Sn2InS4 [Cmmm, no. 65] was studied in r2SCAN+rVV10, where its volume of the unit cell (Z = 2) equals 333.8 Å³. Within PBEsol, In2MgTe4 [P-42m, no. 111] is found to have a volume of the unit cell (7 atoms) of 242.0 Å³. tetragonal SnK2Cl6 was studied in PBE, where its volume of the unit cell (18 atoms) equals 542.7 Å³. TiHf2S4Se2 [P3m1, no. 156] was studied in HSE06+D3, where its volume of the unit cell equals 203.4 Å³, its number of atoms in the cell equals 9 and its volume per atom equals 22.61 Å³. Within r2SCAN+D3(BJ), 4H-SnSe2 is found to have a volume of the unit cell (6 atoms) of 157.2 Å³. Cu2ZnGeSe4 [I-4] was studied in revTPSS, where its volume of the unit cell (Z = 2) equals 348.6 Å³. Within PBEsol, Pt3NiSi8 [Pm-3m, no. 221] is found to have a volume of the unit cell of 182.7 Å³ and a number of atoms in the cell of 12. Cu3Pt [Pm-3m, no. 221] was studied in r2SCAN, where its volume of the unit cell (Z = 1) equals 50.21 Å³. Within r2SCANh, BaLi2Ge2N4 [P4/m, no. 83] is found to have a volume of the unit cell of 218.9 Å³ and a number of formula units Z of 2. Within r2SCAN, Nb2AuAl3 [R-3m] is found to have a volume of the unit cell (hexagonal axes, 18 atoms) of 288.5 Å³. Ga3BN4 [P-43m, no. 215] was studied in LDA, where its volume of the unit cell equals 78.52 Å³ and its number of atoms in the cell equals 8. HfZr2WN4 [Pmm2] was studied in r2SCAN, where its volume of the unit cell (8 atoms) equals 90.76 Å³ and its volume per atom equals 11.34 Å³. Ga2In4P5As [P3m1, no. 156] was studied in PET-OMat-S (machine-learned potential), where its volume of the unit cell equals 301.2 Å³ and its number of atoms in the cell equals 12. Zn4In2O7 [P63/mmc] was studied in r2SCAN, where its volume of the unit cell equals 328.1 Å³, its number of formula units Z equals 2 and its volume per atom equals 12.62 Å³. Pb4S2TeSe [Fmm2, no. 42] was studied in PBEsol, where its volume of the unit cell (32 atoms) equals 920.8 Å³ and its volume per atom equals 28.78 Å³. PaAgCsAsSe2 [Cmcm, no. 63] was studied in r2SCAN, where its volume of the unit cell (Z = 4) equals 727.9 Å³ and its volume per atom equals 30.33 Å³.